Computed values

| compound | space group | method | result |
|---|---|---|---|
| Zn2Al | P-3m1 | r²SCAN | energy above hull (E_hull) 23 meV/atom; E_coh 2.16 eV atom⁻¹; D(EF) 0.24 per eV per atom; bare Sommerfeld coefficient 1.68 mJ/(mol K²); mass per unit volume 5.85 g/cm3 |
| La₂CrC₂ | P4₂/mnm | r²SCAN | energy above hull (E_hull) 137 meV/atom; E_coh 5.41 eV atom⁻¹; D(EF) 0.26 per eV per atom; bare Sommerfeld coefficient 3.10 mJ/(mol K²); mass per unit volume 6.90 g/cm3 |
| MnCoNiGa | F-43m | r²SCAN | energy above hull (E_hull) 0.0 meV/atom; E_coh 4.23 eV atom⁻¹; D(EF) 0.24 per eV per atom; bare Sommerfeld coefficient 2.28 mJ/(mol K²); mass per unit volume 8.51 g/cm3 |
| Ba₄La₄Cu₄O₉(BO₃)₃ | Pmm2 | r²SCAN | energy above hull (E_hull) 76 meV/atom; E_coh 5.95 eV atom⁻¹; D(EF) 0.05 per eV per atom; bare Sommerfeld coefficient 4.3 mJ/(mol K²); mass per unit volume 5.88 g/cm3 |
| Zr₂TiRh₂In₃ | Amm2 | r²SCAN | energy above hull (E_hull) 20 meV/atom; E_coh 4.90 eV atom⁻¹; D(EF) 0.40 per eV per atom; bare Sommerfeld coefficient 7.52 mJ/(mol K²); mass per unit volume 8.41 g/cm3 |
| Ag₃ReI₂Br₆ | C2/m | r2SCAN+rVV10 | energy above hull (E_hull) 18 meV/atom; E_coh 2.79 eV atom⁻¹; D(EF) 0.37 per eV per atom; bare Sommerfeld coefficient 10.6 mJ/(mol K²); mass per unit volume 6.04 g/cm3; formation energy E_f calculated with spin–orbit coupling (SOC) -0.340 eV atom⁻¹ |
| Rh₇Te | Fm3̄m | r²SCAN | energy above hull (E_hull) 87 meV/atom; E_coh 5.06 eV atom⁻¹; D(EF) 0.94 per eV per atom; bare Sommerfeld coefficient 17.76 mJ/(mol K²); mass per unit volume 12.18 g/cm3; formation energy E_f calculated with spin–orbit coupling (SOC) -0.005 eV atom⁻¹ |
| Ti₄W₂Al₃C₃ | C2/c | r²SCAN | energy above hull (E_hull) 12 meV/atom; E_coh 6.33 eV atom⁻¹; D(EF) 0.32 per eV per atom; bare Sommerfeld coefficient 9.0 mJ/(mol K²); mass per unit volume 6.98 g/cm3; formation energy E_f calculated with spin–orbit coupling (SOC) -0.635 eV atom⁻¹ |
| Pd₂Pt₃Ge₂ | C2/m | r²SCAN | energy above hull (E_hull) 91 meV/atom; E_coh 5.05 eV atom⁻¹; D(EF) 0.36 per eV per atom; bare Sommerfeld coefficient 5.88 mJ/(mol K²); mass per unit volume 14.39 g/cm3; formation energy E_f calculated with spin–orbit coupling (SOC) -0.307 eV atom⁻¹ |
| Ba₃Al₂ | Cmmm | r²SCAN | energy above hull (E_hull) 60 meV/atom; E_coh 2.81 eV atom⁻¹; D(EF) 0.80 per eV per atom; bare Sommerfeld coefficient 9.35 mJ/(mol K²); mass per unit volume 3.55 g/cm3 |
| Mg₃Pt₄Ge₄ | Immm | r²SCAN | energy above hull (E_hull) 67 meV/atom; E_coh 4.52 eV atom⁻¹; D(EF) 0.29 per eV per atom; bare Sommerfeld coefficient 7.6 mJ/(mol K²); mass per unit volume 9.98 g/cm3; formation energy E_f calculated with spin–orbit coupling (SOC) -0.551 eV atom⁻¹ |
| LaAgBi₂ | P4/nmm | r2SCAN+rVV10 | energy above hull (E_hull) 0.0 meV/atom; E_coh 3.82 eV atom⁻¹; D(EF) 0.31 per eV per atom; bare Sommerfeld coefficient 2.88 mJ/(mol K²); mass per unit volume 9.83 g/cm3; formation energy E_f calculated with spin–orbit coupling (SOC) -0.690 eV atom⁻¹ |
| EuSn | Cmcm | r²SCAN | energy above hull (E_hull) 0.0 meV/atom; E_coh 3.53 eV atom⁻¹; D(EF) 0.68 per eV per atom; bare Sommerfeld coefficient 3.20 mJ/(mol K²); mass per unit volume 6.97 g/cm3; formation energy E_f calculated with spin–orbit coupling (SOC) -0.813 eV atom⁻¹ |
| LaAu₂Al₄Si | P4/nmm | r²SCAN | energy above hull (E_hull) 0.0 meV/atom; E_coh 4.39 eV atom⁻¹; D(EF) 0.21 per eV per atom; bare Sommerfeld coefficient 3.92 mJ/(mol K²); mass per unit volume 7.24 g/cm3; formation energy E_f calculated with spin–orbit coupling (SOC) -0.700 eV atom⁻¹ |
| MgCo | Fd3̄m | r²SCAN | energy above hull (E_hull) 42 meV/atom; E_coh 3.18 eV atom⁻¹; D(EF) 0.75 per eV per atom; bare Sommerfeld coefficient 3.52 mJ/(mol K²); mass per unit volume 4.54 g/cm3 |
| La₄Co₂Ni₅ | P2/m | r²SCAN | energy above hull (E_hull) 110 meV/atom; E_coh 4.51 eV atom⁻¹; D(EF) 0.54 per eV per atom; bare Sommerfeld coefficient 14.1 mJ/(mol K²); mass per unit volume 7.62 g/cm3 |